intermetallic WRuCoNi in Pmmm, orthorhombic / WC (remark: other calculations of this phase find no net moment) / total spin moment 0.72 μB per formula unit